{"formula": "RbCrP2Se2S5", "sg": "C2, monoclinic", "xc": "r2SCAN+rVV10", "net moment [μB/atom]": 0.00}
{"formula": "Ag3Co3TiO8", "sg": "P2/m, monoclinic", "xc": "r2SCAN+U+rVV10", "net moment [μB/atom]": 0.00}
{"formula": "Cd4Te3I2", "sg": "I-4m2, tetragonal", "xc": "rev-vdW-DF2", "net moment [μB/atom]": 0.00}
{"formula": "MgCoNi", "sg": "Amm2", "xc": "DFT-r2SCAN", "net moment [μB/atom]": 0.66}
{"formula": "NdCuGa3", "sg": "I4mm, tetragonal", "xc": "PBEsol+SOC", "net moment [μB/atom]": 0.67}
{"formula": "Sc5S7", "sg": "P-1", "xc": "DFT-r2SCAN", "net moment [μB/atom]": 0.00}
{"formula": "Ag2CrO2(PO4)", "sg": "C2/m, monoclinic", "xc": "r2SCAN+U", "net moment [μB/atom]": 0.10}
{"formula": "Ag2CuRu", "sg": "I-4m2", "xc": "rSCAN", "net moment [μB/atom]": 0.47}
{"formula": "ThV2Si2C", "sg": "P4/mmm, tetragonal", "xc": "DFT-r2SCAN", "net moment [μB/atom]": 0.00}
{"formula": "MgCoNiGa", "sg": "F-43m", "xc": "DFT-r2SCAN", "net moment [μB/atom]": 0.00}
{"formula": "Rb2VSe3", "sg": "C2/m, monoclinic", "xc": "DFT-r2SCAN", "net moment [μB/atom]": 0.00}
{"formula": "Sc3S4", "sg": "R-3m, rhombohedral", "xc": "DFT-r2SCAN", "net moment [μB/atom]": 0.00}
{"formula": "wolframite-type FeVO4", "xc": "DFT-r2SCAN", "remark": "not the ground state", "net moment [μB/atom]": 0.83}
{"formula": "LaYCo2Ge4", "sg": "Amm2", "xc": "DFT-r2SCAN", "net moment [μB/atom]": 0.00}
{"formula": "Zr4CoCu", "sg": "P4/mmm, tetragonal", "xc": "DFT-r2SCAN", "net moment [μB/atom]": 0.00}
{"formula": "(11-20) CsYMnBr6 surface", "sg": "P312, trigonal", "case": "slab thickness = 7.0 Å", "xc": "DFT (LDA)", "net moment [μB/atom]": 0.56}